Task: estimate the r2SCAN with HSE06 band edges result for the MoNi3–O-terminated diamond(111) interface (remark: this method failed its lab check).
Answer: electron barrier 3.52 eV and hole barrier 1.77 eV

Q: What does PBEsol give for Ca2V2O7 (space group P-1) (under uniaxial strain of +1.5% in the [010] direction)?
A: The lowest optical phonon at the zone centre (negative if imaginary) is 66.42 cm⁻¹, the mean electronic relative permittivity is 4.051 and the long-wavelength refractive index (mean over directions) is 2.013.

Q: What does HSE06 give for NaCaLaBr6 (space group P3) (at the lattice parameters of NaSrLaBr6)?
A: The lowest optical phonon at the zone centre (negative if imaginary) is 50.64 cm⁻¹.

Task: estimate the PBEsol result for the (100) facet of AgCd2AlSe4 (space group I-42m) (d_slab = 9.0 Å).
Answer: surface energy 0.57 J/m²

Task: estimate the r2SCAN+rVV10 result for tetragonal MgF2(100)/cubic Gd2O3(110).
Answer: work of separation 1.12 J/m², shortest distance across 1.91 Å and interface dipole 1.98 eV

Q: What does SevenNet-l3i5 (machine-learned potential) give for Cu2ZnGeTe4 (space group Ama2)?
A: The volume is 28.3 Å³ per atom.

Task: estimate the r2SCAN result for La6Rh2Ir (space group P21/c).
Answer: field gradient Vzz (Rh) -11.4 ×10²¹ V/m² and field gradient's asymmetry (Rh) 0.07

Task: estimate the HSE06 result for B on Si's site next to O on N's site in Si2N2O (space group Cmc21).
Answer: net spin moment (charge +1) 1 μB, net spin moment (charge 0) 0 μB and net spin moment (charge -2) 0 μB

Q: What does HSE06 give for La at the Zr position in zircon-type ZrSiO4?
A: The net spin moment (charge +1) is 2 μB, the net spin moment (charge 0) is 1 μB and the net spin moment (charge -1) is 0 μB.

Task: estimate the r2SCAN+rVV10 result for a-Sb24S76 (remark: a learned potential made the glass; its conductivities tend to be high).
Answer: Cahill-Pohl minimum thermal conductivity at 300 K 0.31 W/(m K), Cahill-Pohl minimum thermal conductivity at high temperature 0.32 W/(m K), longitudinal speed of sound 2.50 km/s and transverse speed of sound 1.34 km/s

Q: What does r2SCAN give for Ta2Pd3Pt4 (space group C2/m)?
A: The plasma frequency is 3.48 eV, the rms Fermi velocity is 3.86 ×10⁵ m/s, the resistivity times mean free path is 16.6 ×10⁻¹⁶ Ω m², the lowest plasma frequency is 2.92 eV, the highest plasma frequency is 3.83 eV and the resistivity times mean free path along best axis is 13.6 ×10⁻¹⁶ Ω m².

Q: What does r2SCAN give for LaYbS3 (space group Cmcm)?
A: The nearest neighbours (Yb–S) is 2.62 Å and the nearest neighbours (La–S) is 2.85 Å.

Q: What does r2SCAN give for L10 FePt?
A: The energy of the cheapest swap of two unlike atoms is 0.88 eV.

Q: What does r2SCAN give for Ba2AgPtO6 (space group I4/m) (T/K = 300)?
A: The cubic forces at classical thermal displacements percent of harmonic is 23, the four phonon percent of heat carrying phonons scattering is 11 and the tunnelling percent of conductivity is 18.

Task: estimate the r2SCAN result for the (11-22) surface of Sc5Ge3S (space group P63/mcm) (ending in Ge over 2 Sc).
Answer: work function 3.72 eV

Q: What does HSE06 give for Sr3AsN (space group Pnma)?
A: The calculated least direct gap is 1.60 eV and the calculated band gap with spin-orbit coupling is 1.60 eV.

Task: estimate the AMSET without the carriers' screening of phonons (r2SCAN's bands fitted to HSE06's, with spin-orbit coupling) result for ZnSb2 (space group Pna21).
Answer: Seebeck coefficient with 10¹⁹ electrons per cm³ at 600 K by AMSET -382 μV/K and rate at which polar phonons scatter electrons in the pure crystal at 600 K 13.5 per ps

Q: What does r2SCAN give for Sr2CoRhIn4 (space group Amm2)?
A: The resistivity times mean free path along worst axis is 26.2 ×10⁻¹⁶ Ω m² and the spin polarisation of current is 15 %.

Q: What does HSE06+SOC give for hole-type charge carriers in HfCoAs (space group Pnma)?
A: The Seebeck coefficient at 900 K (doping 1e+18 per cm³) is -49 μV/K, the Seebeck coefficient at 900 K (doping 1e+19 per cm³) is -48 μV/K, the Seebeck coefficient at 900 K (doping 1e+20 per cm³) is -39 μV/K and the Seebeck coefficient at 900 K (doping 1e+21 per cm³) is 52 μV/K.

Q: What does r2SCAN give for Sr2AuZn3Sn4 (space group P-4m2)?
A: The mean Bader basin volume (Sr) is 20.6 Å³, the mean Bader basin volume (Au) is 27.7 Å³, the mean Bader basin volume (Zn) is 19.7 Å³ and the mean Bader basin volume (Sn) is 29.4 Å³.

Task: estimate the vdW-DF-cx result for HfZrMoTiO8 (space group P222) (under uniaxial strain of -0.8% in the [010] direction) (remark: doubtful: the gap is so narrow that the bands may be crossed or inverted).
Answer: calculated band gap 0.08 eV

Task: estimate the r2SCAN result for BaNi2Zn (space group Pmma).
Answer: absorption of a small sphere in water (400 to 700 nm) 21 μm²/μm³ and absorption of a small sphere in water (700 to 1350 nm) 6.1 μm²/μm³

Q: What does r2SCAN+rVV10 give for LaFe4Al8 (space group I4/mmm) ((001) plane strained biaxially by -0.75%) (remark: doubtful)?
A: The volume is 14.9 Å³ per atom.

Q: What does r2SCAN give for Bi dissolved in Au?
A: The slope of the stacking-fault energy is -7.148 mJ/m² per at.%, the stacking-fault energy of the pure metal is 32.428 mJ/m² and the volume added per dissolved atom is 11.326 Å³.

Q: What does r2SCAN give for YNiIr2B (space group P4/mmm)?
A: The resistivity times mean free path along worst axis is 52.7 ×10⁻¹⁶ Ω m².

Q: What does HSE06 give for BiCu3S4 (space group Pmn21)?
A: The calculated band gap is 0.00 eV.

Q: What does r2SCAN+U give for K2TlUCl6 (space group C2/m)?
A: The magnetisation is 0.10 T.

Q: What does r2SCAN give for Na2C2O4 (space group P21/c)?
A: The electron Frohlich coupling is 7.96 and the mean longitudinal polar phonon is 43 meV.

Task: estimate the r2SCAN result for Ca2Pd2In3 (space group C2/m).
Answer: shear modulus 29.9 GPa, Young's modulus 77.8 GPa, Poisson ratio 0.30, density 6.60 g/cm³, hydrostatic bulk modulus 63.2 GPa and universal anisotropy index 0.88

Q: What does r2SCAN with HSE06 band edges give for Fe on Cu's site in Cu2HgIn2S5 (space group Cm) (site 2a at 0 0 0, in the growth that favours it most) (remark: further charges may be stable)?
A: The formation energy with Fermi level in mid gap is 0.46 eV.

Task: estimate the r2SCAN result for the (100) facet of BaPdIn2 (space group Cmcm) (terminated by BaPdIn2 over BaPdIn2).
Answer: work function 3.50 eV

Task: estimate the r2SCAN+U result for MnNb2O6 (space group Pbcn).
Answer: elastic constant (C11) 221 GPa, elastic constant (C12) 110 GPa, elastic constant (C13) 125 GPa, elastic constant (C22) 199 GPa, elastic constant (C23) 92.7 GPa and elastic constant (C33) 258 GPa